First-principles data

Q: What does r²SCAN+rVV10 give for monoclinic C14H16MnN2O6 (P21/c)?
A: The electric field gradient V_zz at N is -7.86 ×10²¹ V/m², the asymmetry parameter of the electric field gradient at N is 0.25, the unsigned quadrupole coupling constant (QCC) of N is 3.88 MHz, the position of the highest-frequency peak in the nitrogen NQR spectrum is 3.15 MHz, the electric field gradient V_zz at Mn is -1.00 ×10²¹ V/m² and the asymmetry parameter of the electric field gradient at Mn is 0.84.

Task: estimate the r²SCAN result for tetragonal V2Fe2Au (P4/mbm).
Answer: electric field gradient V_zz at V 3.88 ×10²¹ V/m², asymmetry parameter of the electric field gradient at V 0.34, unsigned quadrupole coupling constant (QCC) of V 4.88 MHz, position of the highest-frequency peak in the vanadium NQR spectrum 1.03 MHz and asymmetry parameter of the electric field gradient at Fe 1

Q: What does r²SCAN+U give for monoclinic Ca2CoNbO6 (P21/m)?
A: The electric field gradient V_zz at Co is 15.7 ×10²¹ V/m², the asymmetry parameter of the electric field gradient at Co is 0.03, the unsigned quadrupole coupling constant (QCC) of Co is 159 MHz, the position of the highest-frequency peak in the cobalt NQR spectrum is 34.1 MHz, the electric field gradient V_zz at Nb is 4.99 ×10²¹ V/m² and the asymmetry parameter of the electric field gradient at Nb is 0.19.

Task: estimate the r²SCAN result for orthorhombic KRhPaS3 (Cmcm).
Answer: electric field gradient V_zz at K 0.99 ×10²¹ V/m², asymmetry parameter of the electric field gradient at K 0.54, unsigned quadrupole coupling constant (QCC) of K 1.44 MHz, position of the highest-frequency peak in the potassium NQR spectrum 0.756 MHz, electric field gradient V_zz at Rh -13.1 ×10²¹ V/m² and asymmetry parameter of the electric field gradient at Rh 0.75

Q: What does r²SCAN give for hexagonal Ca3PdAu2Sn3 (P-62m)?
A: The electric field gradient V_zz at Sn is 9.83 ×10²¹ V/m² and the asymmetry parameter of the electric field gradient at Sn is 0.71.

Task: estimate the r²SCAN+rVV10 result for monoclinic KBaTaS4 (P21/m).
Answer: electric field gradient V_zz at K 0.53 ×10²¹ V/m², asymmetry parameter of the electric field gradient at K 0.47, unsigned quadrupole coupling constant (QCC) of K 0.779 MHz, position of the highest-frequency peak in the potassium NQR spectrum 0.404 MHz, electric field gradient V_zz at Ba -5.83 ×10²¹ V/m² and asymmetry parameter of the electric field gradient at Ba 0.85

Task: estimate the r²SCAN result for KGaF4 (Pnma).
Answer: electric field gradient V_zz at Ga -8.55 ×10²¹ V/m², asymmetry parameter of the electric field gradient at Ga 0.03, unsigned quadrupole coupling constant (QCC) of Ga 35.4 MHz and position of the highest-frequency peak in the gallium NQR spectrum 17.7 MHz

Q: What does r²SCAN+rVV10 give for Na3Br2Cl (Immm)?
A: The electric field gradient V_zz at Br is -0.81 ×10²¹ V/m², the asymmetry parameter of the electric field gradient at Br is 0.73, the unsigned quadrupole coupling constant (QCC) of Br is 6.04 MHz, the position of the highest-frequency peak in the bromine NQR spectrum is 3.28 MHz, the electric field gradient V_zz at Cl is 0.65 ×10²¹ V/m² and the asymmetry parameter of the electric field gradient at Cl is 0.69.